According to GGA-PBE, Mn3Co3As2P (P-6) has a unit-cell volume (Z = 1) of 111.4 Å³. At the GGA-PBEsol level, GeBiSbTe4 (I-4m2) shows a conventional cell volume (Z = 2) of 444.7 Å³ and a volume per atom of 31.76 Å³. At the r²SCAN level, Ac2InAlO6 (R-3) shows a cell volume (hexagonal axes) of 389.7 Å³, a number of formula units Z of 3 and a volume per atom of 12.99 Å³. At the r²SCAN level, Y(CN2)F (Cmcm) shows a cell volume (Z = 4) of 235.4 Å³. At the vdW-DF2 level, ZrAu3 (Pmmn) shows a unit cell volume of 165.1 Å³ and a number of formula units Z of 2. According to r²SCAN, CuHfF6 (C2/m) has a unit cell volume (16 atoms) of 250.2 Å³. According to r²SCAN, TlSbS2 (P21/c) has a conventional cell volume (16 atoms) of 474.4 Å³. According to GGA-PBEsol, B2 MgAg (Pm-3m) has a unit cell volume (Z = 1) of 35.39 Å³. According to r2SCANh, Lu3CuBS6Cl (P63mc) has a conventional cell volume of 482.2 Å³, a number of formula units Z of 2 and a volume per atom of 20.09 Å³. At the r²SCAN level, ordered Hg0.2Zn0.8S0.8Se0.2 (Imm2) shows a unit-cell volume (20 atoms) of 427.3 Å³. At the r²SCAN level, Ti2Nb5 (I4/mmm) shows a volume of the unit cell (14 atoms) of 250.2 Å³. According to r²SCAN, AcNiSn2 (Cmcm) has a unit cell volume of 398.9 Å³ and a number of formula units Z of 4. At the GGA-PBEsol level, Li2ZnSiS4 (I-42m) shows a cell volume of 300.6 Å³ and a number of formula units Z of 2. According to GGA-PBEsol, 2H-CuGaO2 has a cell volume V (8 atoms) of 87.53 Å³ and a volume per atom of 10.94 Å³. According to r²SCAN, Na2MnSiSe4 (P-4) (remark: doubtful: it relaxed to a cell whose proportions differ from the given one's by over 8%) has a unit cell volume (8 atoms) of 212.0 Å³ and a volume per atom of 26.50 Å³. According to MACE-MPA-0 (machine-learned potential), MoCuCo (P21/m) has a cell volume (Z = 2) of 75.01 Å³. According to LAK, Cr3Al (Pm-3n) has a unit cell volume of 97.74 Å³ and a number of formula units Z of 2. According to GGA-PBEsol, NbPS (C2/m) has a unit cell volume of 189.5 Å³ and a number of formula units Z of 4. At the r2SCAN+rVV10 level, Hg3BeTe4 (P-43m) shows a cell volume V (8 atoms) of 249.4 Å³. At the optB86b-vdW level, TaZnAl (P4/nmm) shows a unit cell volume (Z = 2) of 99.13 Å³ and a volume per atom of 16.52 Å³. According to optB86b-vdW, Ba6Zn2Ga (Fmmm) has a unit-cell volume (Z = 4) of 1476 Å³ and a volume per atom of 40.99 Å³. At the r2SCAN+rVV10 level, C24H14O (P21) shows a cell volume V of 710.6 Å³ and a number of atoms in the cell of 78. According to PET-MAD-S 1.6 (machine-learned potential), WNbSi2P2 (P4mm) has a unit cell volume (Z = 1) of 87.83 Å³. At the SevenNet-0 (machine-learned potential) level, ZrGe3O8 (Immm) shows a volume of the conventional unit cell (Z = 2) of 256.3 Å³. At the PET-MAD-S 1.6 (machine-learned potential) level, WNbCSi (P3m1) shows a unit cell volume (Z = 1) of 52.55 Å³ and a volume per atom of 13.14 Å³. At the r²SCAN level, Hf3Ta2InGaSi (P21/m) shows a unit cell volume (16 atoms) of 300.6 Å³. According to r2SCAN+rVV10, AgInTeSe (Cc) has a unit-cell volume (Z = 4) of 486.4 Å³ and a volume per atom of 30.40 Å³. At the r²SCAN level, Hf3Cu2Ga (Fd-3m) shows a volume of the unit cell of 1621 Å³ and a number of formula units Z of 16. According to r²SCAN, double perovskite Cs2NaYCl6 has a cell volume V (40 atoms) of 1237 Å³. At the GGA-PBEsol level, ordered Ge0.25Si0.75 (Cm) shows a unit-cell volume (16 atoms) of 330.1 Å³. At the PET-OMat-S (machine-learned potential) level, rock-salt YTe shows a unit cell volume of 234.5 Å³ and a number of atoms in the cell of 8. According to r²SCAN, Ge3Sb2Se2STe3 (Cm) has a unit cell volume of 635.6 Å³ and a number of atoms in the cell of 22.